compound, space group, theory, result
Ag1 Cl6 Rb1 Se1, "P312, trigonal", r²SCAN+rVV10 shifted to the HSE06 gap, refractive index at 589 nm (E ⊥ c) 2.12; RI at 589 nm (along c) 2.02
Br2 Cl2 K2 Pd1, "Cmmm, orthorhombic", r²SCAN+rVV10 shifted to the HSE06 gap, "n (E ∥ a, λ = 589 nm) 2.01; real part of the refractive index for E ∥ b at 589 nm 1.90; RI at 589 nm (along c) 1.66"